| Formula | Symmetry | Theory | Remark | Magnetic moment [μB per formula unit] |
|---|---|---|---|---|
| K4IrO5 | P-1 | r2SCAN | - | 0.00 |
| Fe3Mn2 | C2/m, #12 | PBEsol | another spin order may be lower | 8.12 |
| BiNa6F12 | P-1, #2 | r2SCAN | - | 1.00 |
| Mn2P2O7 (manganous pyrophosphate) | P2_1/c, #14 | r2SCAN | not the ground state | 10.00 |
| NbCr3S8 | R-3m, #166 | r2SCAN | - | 7.09 |
| V4Al11O24 | R3, #146 | HSE06 | the magnetic order is undecided | 5.00 |
| HgBaAsF | P4/nmm, #129 | r2SCAN | - | 0.00 |
| Ba2ZnCl6 | Pc | r2SCAN+rVV10 | - | 0.00 |
| Zn6CuMn | P4/mmm, #123 | HSE06 | - | 3.90 |
| CuCoTi2 | P4/mmm, #123 | PBE | - | 0.43 |
| PdCoCaGe2 | I-4m2, #119 | PBEsol | other calculations of this phase find no net moment | 0.74 |
| Ti2ScSe4 | C2/m, #12 | r2SCAN | - | 2.33 |